Q: What does MACE-MPA-0+D3(BJ) (machine-learned potential) give for rhombohedral Bi3InS6 (R3m)?
A: The cell volume per atom is 24.9 A^3/atom.

Task: estimate the r2SCAN result for tetragonal LiRh2Be2 (P4/mbm).
Answer: 4d-projected electron count per Rh site in the occupied bands 8.4 and occupied Rh 4d band center relative to the Fermi level -2.58 eV

Task: estimate the r2SCAN result for Mg3HgS4 (P-43m) (at 300 K).
Answer: frequency ω at which the normalized cumulative κ_L reaches 50% 97 cm-1 and frequency ω at which the normalized cumulative κ_L reaches 90% 159 cm-1

Task: estimate the Boltzmann equation in r2SCAN, with Cs's mass set to 23 result for rhombohedral CsPd2O3 (R-3m) (temperature: 300, mass of: Cs, mass: 23.0).
Answer: off-diagonal share of the phonon thermal conductivity at 300 K from r2SCAN Boltzmann transport with one atomic species assigned a different mass 1.94 %, 4-phonon to total scattering rate ratio τ_4ph⁻¹/τ_tot⁻¹ for heat-carrying modes with one element's mass rescaled (phonon BTE, r2SCAN, 300 K) 8.4 %, κ-weighted median phonon MFP at 300 K with mass substitution on one element (Boltzmann transport, r2SCAN meta-GGA) 59.5 nm, a-axis lattice thermal conductivity κ_lat at 300 K with mass substitution on one element (r2SCAN, phonon BTE) 15.83 W m⁻¹ K⁻¹, κ_L along b at 300 K (r2SCAN, phonon BTE, modified mass for one element) 15.83 W m⁻¹ K⁻¹ and c-axis lattice thermal conductivity at 300 K from the Boltzmann transport equation in r2SCAN with the atomic mass of one element altered 3.16 W m⁻¹ K⁻¹

Task: estimate the optB86b-vdW result for orthorhombic Nb2MoSiTe6 (Pnma).
Answer: enthalpy of formation -0.41 eV atom⁻¹

Q: What does r2SCAN+rVV10 give for non-crystalline CaO-doped SiO2 (10 mol% CaO) (remark: a learned potential made the glass; the cells have voids; this method failed its lab check; its conductivities tend to be low)?
A: The AF thermal conductivity at 100 K is 0.453 W m⁻¹ K⁻¹, the AF thermal conductivity at 150 K is 0.628 W m⁻¹ K⁻¹, the AF thermal conductivity at 200 K is 0.751 W m⁻¹ K⁻¹, the AF thermal conductivity at 250 K is 0.839 W m⁻¹ K⁻¹, the AF thermal conductivity at 400 K is 0.997 W m⁻¹ K⁻¹ and the AF thermal conductivity at 500 K is 1.05 W m⁻¹ K⁻¹.

Q: What does r2SCAN shifted to the HSE06 gap give for Ba2CaCu3F14 (C2/c)?
A: The refractive index at 589 nm in a direction 3° from the b axis is 4.29, the index of refraction at 589 nm for light polarized 36° from the c-axis is 3.83 and the index of refraction at 589 nm along a principal axis tilted 38° from a is 1.68.

Task: estimate the r2SCAN result for Ta replacing Hf next to a Hf vacancy in ordered Hf0.5Zr0.5O2 (Pc) (an ordered alloy) (remark: Ta_Hf–v_Hf(-5) may not be converged; v_Hf can rearrange into a lower defect).
Answer: E_b (positive if bound) for Ta_Hf^{-} + V_Hf^{4-} → (Ta_Hf–V_Hf)^{5-} -0.18 eV

Task: estimate the r2SCAN result for tetragonal ScGeTe (P4/nmm).
Answer: ε_2^inter(3 eV) 15 and ε_2^inter(5 eV) 8.3

Task: estimate the HSE06+D3 result for Y2O2BrI (P4mm) (+6.75% shear strain between [110] and [001]) (remark: without LO-TO splitting).
Answer: highest phonon wavenumber at q = 0 (without LO–TO splitting) 538 cm-1

Task: estimate the r2SCAN result for orthorhombic CaBi2IrO8 (Cmmm).
Answer: D(E_F) with spin-orbit interaction 0.11 per eV per atom

Task: estimate the r2SCAN+rVV10 result for triclinic C14H18Cl2N2Pd (P-1).
Answer: stiffness matrix element C24 -1.3 GPa, stiffness matrix element C25 0.6 GPa, stiffness matrix element C26 0.1 GPa, stiffness matrix element C34 3.5 GPa, stiffness matrix element C35 1.6 GPa and stiffness matrix element C36 -1.0 GPa

Task: estimate the r2SCAN result for orthorhombic Mg5Zn2In4 (Pbam).
Answer: unscreened Drude ħω_p 6.41 eV, unscreened plasma energy (minimum over polarisation directions) 5.23 eV, first (lowest) plasmon energy 11.56 eV, plasmonic quality factor −ε_1/ε_2 at 633 nm 1.7, solar-weighted absorptance of an optically thick sample 15 % and visible light transmittance of a 10 nm film 16 %

Task: estimate the r2SCAN result for monoclinic Y20Si12C (P2/m).
Answer: 4d-projected electron count per Y site in the occupied bands 2.0, occupied Y 4d band center relative to the Fermi level -2.01 eV, 3p-projected electron count per Si site in the occupied bands 3.2, occupied Si 3p band center relative to the Fermi level -2.05 eV, 2p-projected electron count per C site in the occupied bands 3.3 and occupied C 2p band center relative to the Fermi level -1.98 eV

Task: estimate the r2SCAN+rVV10 result for C24H32CuN8O4S2 (P-1).
Answer: absolute value of the nuclear quadrupole coupling constant of sulfur 35.8 MHz and highest NQR transition frequency for S 17.9 MHz

Q: What does r2SCAN give for FeCoRh2 (I-4m2)?
A: The C_abs/V of a small sphere in water (400–700 nm) is 10 μm²/μm³ and the C_abs/V of a small sphere in water (700–1350 nm) is 3.3 μm²/μm³.

Q: What does HSE06 give for the (101) surface of CaTaGe (P4/nmm) (14.3 Å film)?
A: The workfunction is 2.39 eV.

Task: estimate the r2SCAN result for orthorhombic NaSe3 (Imm2).
Answer: cell volume per atom 26.7 A^3/atom

Task: estimate the r2SCAN result for CaCuIn4 (Cmcm) (remark: metallic, and in good metals electrons carry most of the heat).
Answer: B/G ratio 2.10, compressional wave velocity 3.66 km/s, transverse elastic wave velocity v_t 1.97 km/s, average sound velocity 2.20 km/s, θ_Debye 230 K and minimum lattice contribution to the thermal conductivity 0.52 W m⁻¹ K⁻¹

Q: What does r2SCAN+rVV10 give for orthorhombic CdH2SBr2 (Cmc2_1)?
A: The 4d-projected electron count per Cd site in the occupied bands is 10, the mean energy of the filled cadmium 4d states measured from the valence band edge is -7.28 eV, the 1s-projected electron count per H site in the occupied bands is 0.6, the mean energy of the filled hydrogen 1s states measured from the valence band edge is -5.39 eV, the 3p-projected electron count per S site in the occupied bands is 4.4 and the mean energy of the filled sulfur 3p states measured from the valence band edge is -3.50 eV.

Q: What does rSCAN give for rhombohedral MgZr2C (R3m) (on the lattice of MgTi2C)?
A: The DOS near E_F (about ±0.2 eV) is 0.688 states/eV per atom and the mean Fermi speed is 2.907 10⁵ m/s.

Q: What does r2SCAN give for rhombohedral MoB2 (at 2.5 GPa)?
A: The volume strain ε_V is -0.791 %.

Q: What does r2SCAN+SOC give for CdZnSe2 (Pmn21)?
A: The undoped a-axis Seebeck coefficient at 900 K is -455 μV K⁻¹, the intrinsic Seebeck coefficient along the b axis at 900 K is -632 μV K⁻¹ and the intrinsic c-axis thermopower at 900 K is -631 μV K⁻¹.

Q: What does r2SCAN give for orthorhombic EuNpO3 (Pnma)?
A: The b-axis electron effective mass is 1.3 mₑ, the effective mass of electrons along the crystallographic a axis is 2.2 mₑ and the m_e*[001] is 2.2 mₑ.

Task: estimate the PBEsol result for cubic Cs2KAuF6 (Fm-3m) (on the lattice of Cs2KCuF6) (remark: doubtful: a missing or small moment may come from starting with too little spin, or none).
Answer: minimum optical phonon frequency ω_min at the Γ point (imaginary modes negative) -105.2 cm-1

Task: estimate the r2SCAN+rVV10 result for Re(0001) in contact with N-ended ε-Fe2N-structured Ta2N(0001).
Answer: ideal work of separation (W_sep) 3.30 J m-2, adhesion energy W_ad (capped at twice the metal's surface energy) 3.30 J m-2, equilibrium wetting angle θ_eq 88 ° and separation between the metal and substrate slabs 1.44 Å

Task: estimate the r2SCAN+rVV10 result for non-crystalline Al2O3-Na2O (molar ratio 65:35) (remark: a learned potential made the glass; this method failed its lab check; its conductivities tend to be low).
Answer: AF thermal conductivity at 600 K 1.26 W m⁻¹ K⁻¹

Task: estimate the r2SCAN+rVV10 result for cubic SrF2.
Answer: longitudinal sound speed c_l 5.37 km/s, transverse speed of sound 2.88 km/s and θ_Debye 380 K
Experiment gives it a longitudinal speed of sound of 5.208 km/s (300 K, Hill average of single-crystal elastic constants), a transverse speed of sound of 2.845 km/s (300 K, Hill average of single-crystal elastic constants) and a Debye temperature of 378 K (cubic, single crystal).

Q: What does r2SCAN+SOC give for p-type transport in monoclinic Ba3Cd2Sb4 (C2/m) (remark: The undoped crystal's own electrons and holes change the coefficient by 10 μV/K or more up to 10²⁰ per cm³ at 300 K, up to 10²⁰ at 600 K and up to 10²¹ at 900 K, and the second set's often at heavier doping and lower temperature too. Those values, of which some even have their sign reversed, hang on the overlap, and on giving electrons and holes the same relaxation time. r2SCAN can close a real gap. HSE06 gives these bands no gap)?
A: The Seebeck coefficient at 900 K and a carrier concentration of 1e+18 cm⁻³ is -14 μV K⁻¹, the Seebeck coefficient at 900 K and a carrier concentration of 1e+19 cm⁻³ is -13 μV K⁻¹, the Seebeck coefficient at 900 K and a carrier concentration of 1e+20 cm⁻³ is -1 μV K⁻¹ and the Seebeck coefficient at 900 K and a carrier concentration of 1e+21 cm⁻³ is 34 μV K⁻¹.

Task: estimate the r2SCAN result for orthorhombic KClO3 (Pnma).
Answer: principal component of the electric field gradient at the potassium site -0.99 ×10²¹ V/m², electric field gradient asymmetry η at the potassium nucleus 0.56, absolute value of the nuclear quadrupole coupling constant of potassium 1.44 MHz, highest NQR transition frequency for K 0.758 MHz, principal component of the electric field gradient at the chlorine site -28.1 ×10²¹ V/m² and electric field gradient asymmetry η at the chlorine nucleus 0.01

Task: estimate the r2SCAN+U result for the (001) surface of NiTeO4 (P21/c).
Answer: surface formation energy 1.14 J m-2

Q: What does PBEsol give for hexagonal Hf6PtAl2 (P-62m) (at 2 GPa)?
A: The theoretical VBM–CBM gap is 0.00 eV.